PET-OMAD, anharmonic (SCPH) (on a structure that the potential relaxed and DFT didn't) run on tetragonal LiBi2 (P4/mmm), temperature: 300 finished: lowest static phonon frequency in the supercell at 300 K (SCPH, machine-learned potential) = 7 cm⁻¹, static ω of the softest cell-doubling phonon (T = 300 K, SCPH, ML potential) = 7 cm⁻¹, anharmonicity measure σ^A at 300 K (SCPH, MLIP) = 0.41, SCPH phonon free energy at 300 K using a machine learning interatomic potential = -66.9 meV atom⁻¹
PET-OMAD, anharmonic (SCPH) (on a structure that the potential relaxed and DFT didn't) run on cubic CsKNaBi (F-43m), temperature: 300 finished: lowest static phonon frequency in the supercell at 300 K (SCPH, machine-learned potential) = 11 cm⁻¹, static ω of the softest cell-doubling phonon (T = 300 K, SCPH, ML potential) = 16 cm⁻¹, static frequency of the lowest Γ-point optical phonon, if polar, at 300 K from SCPH with a machine-learned potential = 55 cm⁻¹, anharmonicity measure σ^A at 300 K (SCPH, MLIP) = 0.39, SCPH phonon free energy at 300 K using a machine learning interatomic potential = -94.2 meV atom⁻¹, dynamical stabilization temperature (SCPH, machine-learned potential) = 0.0 K
PET-OMAD, anharmonic (SCPH) (on a structure that the potential relaxed and DFT didn't) run on Cs2RbNa3As2 (R-3m), temperature: 300 finished: lowest static phonon frequency in the supercell at 300 K (SCPH, machine-learned potential) = -12 cm⁻¹, static ω of the softest cell-doubling phonon (T = 300 K, SCPH, ML potential) = -12 cm⁻¹, static frequency of the lowest Γ-point optical phonon, if polar, at 300 K from SCPH with a machine-learned potential = 27 cm⁻¹, anharmonicity measure σ^A at 300 K (SCPH, MLIP) = 0.42
PET-MAD, anharmonic (SCPH), on a structure that the potential relaxed and DFT didn't run on FrRbHfF6 (Cm), temperature: 300 finished: lowest static phonon frequency in the supercell at 300 K (SCPH, machine-learned potential) = 15 cm⁻¹, static ω of the softest cell-doubling phonon (T = 300 K, SCPH, ML potential) = 15 cm⁻¹, static frequency of the lowest Γ-point optical phonon, if polar, at 300 K from SCPH with a machine-learned potential = 22 cm⁻¹, anharmonicity score σ^A with quantum zero-point fluctuations at 300 K from SCPH using an MLIP = 0.39, SCPH phonon free energy at 300 K using a machine learning interatomic potential = -25.3 meV atom⁻¹, dynamical stabilization temperature (SCPH, machine-learned potential) = 0.0 K
PET-OMAD, anharmonic (SCPH) (on a structure that the potential relaxed and DFT didn't) run on rhombohedral CsBiF4 (R-3m), temperature: 300 finished: lowest static phonon frequency in the supercell at 300 K (SCPH, machine-learned potential) = 10 cm⁻¹, static ω of the softest cell-doubling phonon (T = 300 K, SCPH, ML potential) = 14 cm⁻¹, static frequency of the lowest Γ-point optical phonon, if polar, at 300 K from SCPH with a machine-learned potential = 13 cm⁻¹, anharmonicity measure σ^A at 300 K (SCPH, MLIP) = 0.43, SCPH phonon free energy at 300 K using a machine learning interatomic potential = -32.6 meV atom⁻¹, dynamical stabilization temperature (SCPH, machine-learned potential) = 0.0 K
PET-OMat, anharmonic (SCPH), on a structure that the potential relaxed and DFT didn't run on trigonal La2O2Se (P-3m1), temperature: 300 finished: lowest static phonon frequency in the supercell at 300 K (SCPH, machine-learned potential) = 33 cm⁻¹, static ω of the softest cell-doubling phonon (T = 300 K, SCPH, ML potential) = 56 cm⁻¹, anharmonicity measure σ^A at 300 K (SCPH, MLIP) = 0.23, SCPH phonon free energy at 300 K using a machine learning interatomic potential = -8.7 meV atom⁻¹, dynamical stabilization temperature (SCPH, machine-learned potential) = 0.0 K
PET-OMAD, anharmonic (SCPH), on a structure that the potential relaxed and DFT didn't run on cubic BaSrPd (P2_13), temperature: 300 finished: lowest static phonon frequency in the supercell at 300 K (SCPH, machine-learned potential) = -17 cm⁻¹, static ω of the softest cell-doubling phonon (T = 300 K, SCPH, ML potential) = 15 cm⁻¹, anharmonicity measure σ^A at 300 K (SCPH, MLIP) = 0.33
PET-MAD, anharmonic (SCPH), on a structure that the potential relaxed and DFT didn't run on monoclinic Na5LuW4O16 (C2/m), temperature: 300 finished: lowest static phonon frequency in the supercell at 300 K (SCPH, machine-learned potential) = 26 cm⁻¹, static ω of the softest cell-doubling phonon (T = 300 K, SCPH, ML potential) = 26 cm⁻¹, anharmonicity score σ^A with quantum zero-point fluctuations at 300 K from SCPH using an MLIP = 0.22, SCPH phonon free energy at 300 K using a machine learning interatomic potential = 28.0 meV atom⁻¹, dynamical stabilization temperature (SCPH, machine-learned potential) = 0.0 K, MLIP-based SCPH anharmonicity σ at T = 300 K excluding zero-point fluctuations = 0.23
PET-OMAD, anharmonic (SCPH) (on a structure that the potential relaxed and DFT didn't) run on tetragonal NaAlSn (P4/nmm), temperature: 300 finished: lowest static phonon frequency in the supercell at 300 K (SCPH, machine-learned potential) = 28 cm⁻¹, static ω of the softest cell-doubling phonon (T = 300 K, SCPH, ML potential) = 28 cm⁻¹, anharmonicity measure σ^A at 300 K (SCPH, MLIP) = 0.28, SCPH phonon free energy at 300 K using a machine learning interatomic potential = -38.5 meV atom⁻¹, dynamical stabilization temperature (SCPH, machine-learned potential) = 0.0 K
PET-OMAD, anharmonic (SCPH), on a structure that the potential relaxed and DFT didn't run on cubic Li2TlPb (Fm-3m), temperature: 300 finished: lowest static phonon frequency in the supercell at 300 K (SCPH, machine-learned potential) = 21 cm⁻¹, static ω of the softest cell-doubling phonon (T = 300 K, SCPH, ML potential) = 23 cm⁻¹, anharmonicity measure σ^A at 300 K (SCPH, MLIP) = 0.38, SCPH phonon free energy at 300 K using a machine learning interatomic potential = -51.6 meV atom⁻¹, dynamical stabilization temperature (SCPH, machine-learned potential) = 0.0 K
PET-OMat, anharmonic (SCPH), on a structure that the potential relaxed and DFT didn't run on rhombohedral Ba2AsH (R-3m), temperature: 300 finished: lowest static phonon frequency in the supercell at 300 K (SCPH, machine-learned potential) = 16 cm⁻¹, static ω of the softest cell-doubling phonon (T = 300 K, SCPH, ML potential) = 22 cm⁻¹, anharmonicity measure σ^A at 300 K (SCPH, MLIP) = 0.38, SCPH phonon free energy at 300 K using a machine learning interatomic potential = -42.8 meV atom⁻¹, dynamical stabilization temperature (SCPH, machine-learned potential) = 0.0 K
PET-OMAD, anharmonic (SCPH) (on a structure that the potential relaxed and DFT didn't) run on trigonal CsRbNa2O4 (P-3m1), temperature: 300 finished: lowest static phonon frequency in the supercell at 300 K (SCPH, machine-learned potential) = 30 cm⁻¹, static ω of the softest cell-doubling phonon (T = 300 K, SCPH, ML potential) = 30 cm⁻¹, static frequency of the lowest Γ-point optical phonon, if polar, at 300 K from SCPH with a machine-learned potential = 49 cm⁻¹, SCPH phonon free energy at 300 K using a machine learning interatomic potential = -9.6 meV atom⁻¹, dynamical stabilization temperature (SCPH, machine-learned potential) = 0.0 K
PET-MAD, anharmonic (SCPH), on a structure that the potential relaxed and DFT didn't run on monoclinic Ca2Ti3O8 (C2/m), temperature: 300 finished: lowest static phonon frequency in the supercell at 300 K (SCPH, machine-learned potential) = 69 cm⁻¹, static ω of the softest cell-doubling phonon (T = 300 K, SCPH, ML potential) = 78 cm⁻¹, anharmonicity measure σ^A at 300 K (SCPH, MLIP) = 0.26, SCPH phonon free energy at 300 K using a machine learning interatomic potential = 47.5 meV atom⁻¹, dynamical stabilization temperature (SCPH, machine-learned potential) = 0.0 K
PET-OMat, anharmonic (SCPH), on a structure that the potential relaxed and DFT didn't run on tetragonal Th2HgP2O2 (P4_2/nmc), temperature: 300 finished: lowest static phonon frequency in the supercell at 300 K (SCPH, machine-learned potential) = 20 cm⁻¹, static ω of the softest cell-doubling phonon (T = 300 K, SCPH, ML potential) = 20 cm⁻¹, static frequency of the lowest Γ-point optical phonon, if polar, at 300 K from SCPH with a machine-learned potential = 33 cm⁻¹, anharmonicity measure σ^A at 300 K (SCPH, MLIP) = 0.23, SCPH phonon free energy at 300 K using a machine learning interatomic potential = -11.7 meV atom⁻¹, dynamical stabilization temperature (SCPH, machine-learned potential) = 0.0 K
PET-MAD, anharmonic (SCPH), on a structure that the potential relaxed and DFT didn't run on elpasolite K2NaScF6, temperature: 300 finished: lowest static phonon frequency in the supercell at 300 K (SCPH, machine-learned potential) = -30 cm⁻¹, static ω of the softest cell-doubling phonon (T = 300 K, SCPH, ML potential) = -30 cm⁻¹, anharmonicity score σ^A with quantum zero-point fluctuations at 300 K from SCPH using an MLIP = 0.35, dynamical stabilization temperature (SCPH, machine-learned potential) = 520 K, MLIP-based SCPH anharmonicity σ at T = 300 K excluding zero-point fluctuations = 0.35
PET-OMAD, anharmonic (SCPH) (on a structure that the potential relaxed and DFT didn't) run on hexagonal NaSnSb (P6_3mc), temperature: 300 finished: lowest static phonon frequency in the supercell at 300 K (SCPH, machine-learned potential) = 10 cm⁻¹, static ω of the softest cell-doubling phonon (T = 300 K, SCPH, ML potential) = 10 cm⁻¹, anharmonicity measure σ^A at 300 K (SCPH, MLIP) = 1.48, SCPH phonon free energy at 300 K using a machine learning interatomic potential = -66.3 meV atom⁻¹